Computed values

r²SCAN gives Ni$_4$Pt$_5$ (P1) a density of states at the Fermi level with spin-orbit coupling of 0.83 per eV per atom and a cohesive energy with SOC of 4.95 eV/atom.
r²SCAN gives TaNi$_8$ (I4/mmm) a density of states at the Fermi level with spin-orbit coupling of 1.05 per eV per atom and a cohesive energy with SOC of 5.02 eV/atom.
r²SCAN predicts that Sr$_2$ScIr$_4$Sn$_3$ (P-4m2) has a density of states at the Fermi level with spin-orbit coupling of 0.43 per eV per atom.
r²SCAN gives NbCoIr2 (Cmcm) a density of states at the Fermi level with spin-orbit coupling of 0.51 per eV per atom and a cohesive energy with SOC of 6.42 eV/atom.
r²SCAN gives Ti$_4$Cu$_3$Au (P4mm) a density of states at the Fermi level with spin-orbit coupling of 0.53 per eV per atom.
r²SCAN predicts that Pt$_2$Cu$_5$B (Pbam) has a density of states at the Fermi level with spin-orbit coupling of 0.32 per eV per atom and a cohesive energy with SOC of 4.56 eV/atom.
r²SCAN gives Sc$_{12}$Co$_6$Sn (Im-3) a density of states at the Fermi level with spin-orbit coupling of 0.40 per eV per atom.
r2SCAN+rVV10 gives BaYAu$_2$Sb$_2$ (P-3m1) a density of states at the Fermi level with spin-orbit coupling of 0.47 per eV per atom.
r²SCAN predicts that Pd$_{14}$CuSn (Amm2) has a density of states at the Fermi level with spin-orbit coupling of 1.21 per eV per atom.
r²SCAN predicts that IrPt$_6$Zn (C2/m) has a density of states at the Fermi level with spin-orbit coupling of 1.14 per eV per atom and a cohesive energy with SOC of 4.95 eV/atom.
r²SCAN gives NaPdTeO$_6$ (P-31c) a density of states at the Fermi level with spin-orbit coupling of 0.51 per eV per atom.
r²SCAN predicts that LaNiRhGaSn (P4/nmm) has a density of states at the Fermi level with spin-orbit coupling of 0.67 per eV per atom.
r²SCAN predicts that Y$_2$Sc$_3$Ir$_2$ (C2/m) has a density of states at the Fermi level with spin-orbit coupling of 0.94 per eV per atom and a cohesive energy with SOC of 5.40 eV/atom.
r²SCAN predicts that Hf$_4$NbAl$_3$ (P4/mmm) has a density of states at the Fermi level with spin-orbit coupling of 0.27 per eV per atom and a cohesive energy with SOC of 5.47 eV/atom.
r²SCAN gives HfZrSi (Fmmm) a density of states at the Fermi level with spin-orbit coupling of 0.43 per eV per atom and a cohesive energy with SOC of 6.22 eV/atom.
r²SCAN predicts that Y$_2$TaRu$_5$B$_2$ (P4/mbm) has a density of states at the Fermi level with spin-orbit coupling of 0.57 per eV per atom and a cohesive energy with SOC of 6.40 eV/atom.